Simulation summary

CeHO (R-3m) by DFT-r2SCAN => computed lowest direct bandgap 0.44 eV
NiCoMnMo4B7N7Se2S6Cl6 (P-3, no. 147) by DFT-HSE06 => computed lowest direct bandgap 1.84 eV
Tl2Cu(SeO3)2 (C2/m, no. 12) by DFT-HSE06 => computed lowest direct bandgap 2.87 eV, computed E_gap with SO coupling 2.82 eV
CaYCuTe3 (Cmcm, no. 63) by DFT-HSE06 => computed lowest direct bandgap 1.48 eV, computed E_gap with SO coupling 0.92 eV, computed direct gap Eg,dir with spin-orbit coupling included 1.25 eV
Ba4Ru3PoO12 (C2/m) by DFT-HSE06 => computed lowest direct bandgap 1.56 eV
Sr(OH)2 (Pnma, no. 62) by DFT-PBEsol => computed lowest direct bandgap 4.35 eV
pyrochlore Y2Hf2O7 (Fd-3m, no. 227) by DFT-HSE06 => computed lowest direct bandgap 4.81 eV, computed E_gap with SO coupling 4.74 eV
Mg2MnWO6 (P-1, no. 2) by DFT-HSE06 => computed lowest direct bandgap 3.04 eV
CsAgTeS3 (P21/c, no. 14) by r2SCAN+rVV10 => computed lowest direct bandgap 2.08 eV, computed E_gap with SO coupling 2.04 eV; vs expt.: CsAgTeS3 (β-KAgTeS3 type): band gap 2.4 eV
Ge2SiS4 (P21/c) by DFT-HSE06 => computed lowest direct bandgap 3.13 eV, computed E_gap with SO coupling 3.04 eV
C4H14Cl2N2O6Zn (C2/c, no. 15) by DFT-HSE06 => computed lowest direct bandgap 6.21 eV, computed E_gap with SO coupling 6.15 eV
C13H19NO3 (P21) by DFT-HSE06 => computed lowest direct bandgap 4.60 eV, computed E_gap with SO coupling 4.52 eV
Sr(N3)2 (Fddd, no. 70) by DFT-HSE06 => computed lowest direct bandgap 5.00 eV, computed E_gap with SO coupling 4.96 eV
SrCuH3 (Cmc21, no. 36) by DFT-HSE06 => computed lowest direct bandgap 2.01 eV, computed E_gap with SO coupling 2.01 eV
OsCl2F3 (P-1, no. 2) by r2SCAN+rVV10 => computed lowest direct bandgap 1.47 eV, computed E_gap with SO coupling 1.24 eV
Ca2SnO4 (Pccn) by DFT-HSE06 => computed lowest direct bandgap 4.80 eV, computed E_gap with SO coupling 4.77 eV, computed direct gap Eg,dir with spin-orbit coupling included 4.80 eV; vs expt.: Ca2SnO4 (Pbam): band gap 5.05 eV